{"formula": "HZO", "sg": "#7", "case": "Al dopant on a Hf site, ordered alloy", "xc": "HSE", "remark": "the host may rearrange around Al_Hf(+1); shallow levels aren't counted", "most positive stable charge state [e]": 1}